tetragonal CsCaSb (P4/nmm)
functional: optB88-vdW
volume of the unit cell (6 atoms): 255.6 Å³

hexagonal W3Mo2C5 (P-6m2)
functional: r2SCAN meta-GGA
cell volume V: 103.9 Å³
number of formula units Z: 1

monoclinic ZrMo2Se8 (C2/m)
functional: rev-vdW-DF2
unit cell volume (22 atoms): 560.5 Å³

Th3P4-type Ti3N4 (I-43d)
functional: r2SCAN meta-GGA
unit cell volume: 255.6 Å³
number of formula units Z: 4

orthorhombic Sc2Ni2Ge (Immm)
functional: r2SCAN meta-GGA
unit cell volume (Z = 2): 156.5 Å³
volume per atom: 15.65 Å³

monoclinic GeSi2N4 (Pm)
functional: DFT (PBE)
unit cell volume: 158.1 Å³
number of formula units Z: 2
volume per atom: 11.29 Å³

tetragonal SrLi2Si2 (I4/mmm)
functional: PET-OMat-S (machine-learned potential)
conventional cell volume (10 atoms): 213.5 Å³

hexagonal Sc3Cu2In3 (P-62m)
functional: r2SCAN meta-GGA
unit-cell volume (8 atoms): 157.7 Å³

monoclinic Hg4S2TeSe (Pm)
functional: DFT (PBEsol)
unit cell volume: 227.9 Å³
number of atoms in the cell: 8
volume per atom: 28.49 Å³

monoclinic KRb3Te2Br8I4 (Pm)
functional: PET-OMAD-S+D3(BJ) (machine-learned potential)
cell volume: 611.8 Å³
number of formula units Z: 1
volume per atom: 33.99 Å³

Ni3Zn3Pb2 (Pmm2)
functional: vdW-DF-cx
cell volume V (8 atoms): 129.9 Å³
volume per atom: 16.24 Å³

orthorhombic Mo3Rh5 (Amm2)
functional: r2SCAN+SOC
volume of the conventional unit cell: 227.9 Å³
number of atoms in the cell: 16

Si (Pm-3m)
functional: AM05
conventional cell volume: 15.73 Å³
number of atoms in the cell: 1

orthorhombic MnSnBr4 (P2_12_12)
functional: r2SCAN+U+rVV10
unit-cell volume (Z = 2): 364.3 Å³

rhombohedral AlBi2Se4 (R-3m)
functional: rVV10
unit cell volume (hexagonal axes, Z = 3): 555.1 Å³

orthorhombic K4Li2AsSb (Amm2)
functional: DFT (PBEsol)
cell volume V: 515.2 Å³
number of formula units Z: 2

cubic LiPd (Fd-3m)
functional: r2SCAN meta-GGA
unit cell volume: 452.5 Å³
number of formula units Z: 16

tetragonal Li2Cu2TiS4 (I-42m)
functional: r2SCAN meta-GGA
volume of the unit cell (18 atoms): 341.0 Å³

tetragonal PdIn4Ga (I4_1/amd)
functional: r2SCAN meta-GGA
conventional cell volume: 554.6 Å³
number of formula units Z: 4
volume per atom: 23.11 Å³

tiemannite (mercury selenide)
functional: r2SCAN meta-GGA
unit cell volume: 236.5 Å³
number of atoms in the cell: 8

LuOCl (P4/nmm)
functional: r2SCAN+D4
cell volume V (Z = 2): 95.58 Å³

cubic barium zirconate
functional: DFT (PBEsol)
unit cell volume (5 atoms): 73.01 Å³

trigonal VMoCSi (P3m1)
functional: MACE-MPA-0 (machine-learned potential)
cell volume (4 atoms): 47.85 Å³
volume per atom: 11.96 Å³

tetragonal BaSrIn2 (P4/mmm)
functional: r2SCAN meta-GGA
cell volume V: 144.1 Å³
number of formula units Z: 1

trigonal In6P4AsSb (P3m1)
functional: rMS-RPBEl
cell volume V: 338.9 Å³
number of formula units Z: 1

monoclinic Ba4CuPdO6 (C2/m)
functional: PET-OMat-S (machine-learned potential)
unit cell volume: 429.4 Å³
number of formula units Z: 2

NiAg (Cmmm)
functional: DFT (PBEsol)
unit-cell volume: 54.67 Å³
number of formula units Z: 2

rhombohedral In4B3P7 (R3m)
functional: DFT (PBE)
cell volume (hexagonal axes): 828.6 Å³
number of formula units Z: 3

Mo3Ni (Pm-3m)
functional: MACE-MPA-0 (machine-learned potential)
unit cell volume (Z = 1): 57.75 Å³

RbK2BN2 (I4/mmm)
functional: r2SCAN meta-GGA
unit cell volume (Z = 2): 243.5 Å³

Cu5Au5Sn2 (P2)
functional: HSEsol
conventional cell volume (Z = 1): 185.7 Å³

rhombohedral PbBi2TiO6 (R3)
functional: HSEsol
conventional cell volume (hexagonal axes, 30 atoms): 440.2 Å³